Crystal & Symmetry & System & Method & Remark & Result \\
\hline
orthorhombic CaCm$_2$H$_8$ & Immm & - & DFT (r2SCAN) & - & separation of the two highest valence bands in the VBM spin channel 0.96 eV \\
monoclinic Cu$_3$B$_2$P$_2$O$_9$(HPO$_4$)(OH)$_2$ & Cc & - & r²SCAN+U & - & net spin moment 0.04 μB per atom \\
AgCuIn2Se4 & I-4 & (001) surface, ending in half a plane of Se over CuIn, from the bulk band edges & r²SCAN+rVV10 & - & surface ionization potential (IP) 4.82 eV \\
rhombohedral MnZr$_2$TiS$_6$ & R3 & - & DFT (r2SCAN) & - & K/G 2.25; longitudinal wave speed c$_L$ 5.77 km s⁻¹; transverse speed of sound 3.05 km s⁻¹; Debye sound velocity v$_D$ 3.41 km s⁻¹; Debye characteristic temperature 372 K; amorphous limit of the lattice thermal conductivity 0.89 W/mK \\
BaSrPt & C2/m & - & r²SCAN+rVV10 & - & ε″ (interband, 0.5 eV) 35; ε″ (interband, 0.75 eV) 25; ε″ (interband, 1 eV) 18; ε″ (interband, 1.25 eV) 15; ε″ (interband, 1.5 eV) 13; ε″ (interband, 2 eV) 6.1 \\
In2MoO4(TeO3)2 & P21/c & F on O's site, site 4e at 0.08 0.05 0.33 & r²SCAN+rVV10 with HSE06 band edges & - & ZPL position for hole capture by a center of charge 0 3.10 eV; relaxation energy E$_{rel}$ (hole capture, initial charge 0) 0.94 eV; average phonon energy ⟨ħω⟩ for hole trapping at a defect of charge 0 68 meV; S (Huang–Rhys, lower bound) for h⁺ capture at q = 0 13.7; classical hole capture barrier from the configuration coordinate diagram (initial charge 0) 1.25 eV; peak emission energy E$_{em}$ for hole capture at charge 0 (if radiative) 2.16 eV \\
hexagonal CaRh$_3$GaSi & P$\bar{6}$m2 & - & DFT (r2SCAN) & - & elastic modulus c$_{11}$ 223 GPa; elastic modulus c$_{12}$ 80.3 GPa; elastic modulus c$_{13}$ 125 GPa; elastic modulus c$_{33}$ 283 GPa; elastic modulus c$_{44}$ 83.9 GPa \\
tetragonal MgBeTe$_2$ & I$\bar{4}$2d & - & r²SCAN+rVV10 & - & splitting of the top two valence bands 0.00 eV \\
rhombohedral Ir$_3$S$_8$ & R$\bar{3}$ & - & hybrid DFT (HSE06) & - & theoretical minimum direct energy gap 0.89 eV \\
orthorhombic Gd$_4$GeO$_8$(100) & Pnma & terminated by 2 O over Gd and Ge & DFT (r2SCAN) & - & sphere-integrated magnetic moment of the topmost gadolinium atoms 6.77 μB \\
marcasite FeS2 & Pnnm & - & TPSS & - & conduction-band effective mass 1.59 m_e \\
monoclinic Bi$_3$ScSe$_6$ & P2$_1$/m & - & r²SCAN+rVV10 & - & hole mass 6° off the ab-plane normal 0.58 m_e; hole effective mass along [010] 1.2 m_e; m$_h$* (6° from a) 1.6 m_e \\
monoclinic ZrPt$_2$Se$_6$ & C2/m & +2.4% biaxial strain in (001), no Poisson relaxation & evGW0@PBEsol & - & theoretical energy band gap 1.12 eV \\
rhombohedral Al$_6$Si$_5$ & R$\bar{3}$c & biaxially strained by -0.8% in the (0001) plane & hybrid DFT (HSE06) & - & theoretical E$_g$^dir 1.335 eV; total energy per atom referenced to zero strain 1.334 meV/atom; mean in-plane normal stress in the tension-positive convention -1.402 GPa \\
tetragonal PdPt$_4$Ag & P4/mmm & - & DFT (r2SCAN) & - & unscreened free-electron (Drude) plasma energy 5.81 eV; minimum principal-axis bare plasma energy ħω_p,min 4.35 eV; localised surface plasmon Q factor (−ε$_1$/ε$_2$) for 633 nm light 0.99; opaque-surface solar absorptance α$_{sol}$ 23 %; luminous transmittance T$_{lum}$ for a 10 nm thin film 21 %; spectral width of the hyperbolic regime 0.00 eV \\
orthorhombic perovskite BaHfS$_3$ & - & neutral S vacancy defect, Wyckoff 4c, x = 0.5, y = 0.25, z = 0.56, sulfur-rich & DFT (r2SCAN) & - & ΔE$_f$ 3.75 eV \\
triclinic C$_9$H$_{14}$Br$_2$O$_2$ & P$\bar{1}$ & - & r²SCAN+rVV10 & - & average volume per atom 9.6 Å3/atom \\
Bi4Ti3O12 & I4/mmm & - & DFT (r2SCAN) & has imaginary modes & minimum phonon frequency (negative if imaginary) -229 1/cm; maximum phonon frequency 894 1/cm; ω$_{LO}$,max at Γ 834 1/cm \\
Cu2MoO4(O2) & P2/c & - & DFT (r2SCAN) & - & E$_f$ -1.14 eV per atom \\
SnSbAs & P3m1 & 121Sb Mössbauer spectrum & r²SCAN+rVV10 & - & Sb IS vs. InSb -2.51 mm/s; nuclear quadrupole coupling constant of antimony -0.27 mm/s; principal component of the electric field gradient at the antimony site 0.62 ×10²¹ V/m²; Sb-site field-gradient asymmetry parameter 0.00 \\
TaCl4 & C2/m & - & r²SCAN+rVV10 & - & E$_{coh}$ 4.35 eV per atom \\
film of TaSi$_2$ (10$\bar{1}$0) on YZn (100) & - & - & r²SCAN+rVV10 & - & work of separation (WoS) 3.12 J/m^2; shortest interatomic distance across the interface 2.67 angstrom; contact potential 1.43 eV \\
orthorhombic RbRuO$_2$ & Cmcm & - & DFT (r2SCAN) & - & D$_{calc}$ 4.17 g/cm^3; energy above the convex hull of competing phases 112 meV/atom; cohesive energy E$_c$ 4.39 eV per atom \\
rhombohedral Mg$_2$Pd$_3$Ag$_2$ & R$\bar{3}$m & - & DFT (r2SCAN) & - & spectral width of the hyperbolic regime 0.00 eV; mean imaginary dielectric constant ε₂ due to interband transitions at wavelengths of 800 to 2500 nm 30 \\